[HSE06] Sn4N5 in #12: density of states within about 0.2 eV of the Fermi energy = 0.160 states/eV per atom
[vdW-DF3-opt1] SrCu2Ga3 in #191: density of states within about 0.2 eV of the Fermi energy = 0.288 states/eV per atom
[HISS] Sr2Cu2SiGe in #187: density of states within about 0.2 eV of the Fermi energy = 0.389 states/eV per atom
[PBEsol] ruthenium monosilicide (RuSi) in #59: density of states within about 0.2 eV of the Fermi energy = 0.507 states/eV per atom, mean magnitude of the group velocity on the Fermi surface = 3.741 10⁵ m/s
[r2SCAN] Ti8Ir in #139, P = 4 GPa: density of states within about 0.2 eV of the Fermi energy = 1.623 states/eV per atom
[LDA] NiCo2Ge2 in P4/mbm, at 5 GPa: density of states within about 0.2 eV of the Fermi energy = 0.679 states/eV per atom
[HSE06] Pd2CuIn in #156, (11-20)-oriented surface, slab thickness = 8.7 Å: density of states within about 0.2 eV of the Fermi energy = 0.321 states/eV per atom
[r2SCAN+D4] CsCd4Bi3 in #123: density of states within about 0.2 eV of the Fermi energy = 0.110 states/eV per atom